Calculated properties

According to r2SCAN with independent particles and HSE06's gap, at 589 nm, monoclinic ScTaP2O12S in Cc has a Δn at 589 nm (for hν < direct E_g) of 0.013 and a sub-direct-gap refractive index n(589 nm) of 1.70.